DFT results

formula, symmetry, method, mean Fermi velocity [10⁵ m/s]
Bi1 Te1, No. 194, OFR2, 4.644